Simulation summary

formula	symmetry	method	result
Ca₂LaAgF₈	I4/mmm	PBE0	unit-cell volume (24 atoms) 356.9 Å³; volume per atom 14.87 Å³
ScPtPd₂	P4/mmm	r2SCAN+SOC	conventional cell volume 62.72 Å³; number of formula units Z 1
WSe₃	P4/mbm	PET-OMAD-S (machine-learned potential)	unit cell volume 560.5 Å³; number of formula units Z 4
PaRuSn	Pnma	PBEsol	cell volume 248.3 Å³; number of atoms in the cell 12; volume per atom 20.69 Å³
chalcopyrite CdSnAs₂	-	MACE-MPA-0 (machine-learned potential)	volume of the unit cell (Z = 4) 470.0 Å³
MgSn₂	C2/m	PBEsol	volume of the unit cell (Z = 4) 294.6 Å³; volume per atom 24.55 Å³
AgGa₁₅O₁₆F₁₆	P2	r2SCAN+rVV10	volume of the unit cell (48 atoms) 512.2 Å³
Ba₃La₂Bi₃	P6₃/mcm	r2SCAN+rVV10	unit-cell volume (16 atoms) 628.5 Å³
CaMn₃GeO₈	Cm	r²SCAN	volume of the conventional unit cell (26 atoms) 285.5 Å³
Ni8CuAu3	P-6m2	r²SCAN	unit cell volume 153.1 Å³; number of formula units Z 1
BaLaNi₁₀	Pmmm	r²SCAN	unit cell volume 172.9 Å³; number of atoms in the cell 12
ordered Sr₂AsCl₀.₅Br₀.₅	P2/m	HSE06	unit cell volume (8 atoms) 260.4 Å³
InSbS₂	P4/mmm	r²SCAN	unit cell volume (Z = 1) 93.04 Å³
PdBiAs₂	C2/m	r²SCAN	volume of the unit cell (8 atoms) 177.6 Å³
ZrTaRu₂	P4/mmm	PBEsol	unit cell volume (4 atoms) 64.78 Å³; volume per atom 16.19 Å³
Ca3YSc3Te8	R-3m	r2SCAN+rVV10	conventional cell volume (hexagonal axes) 1341 Å³; number of atoms in the cell 45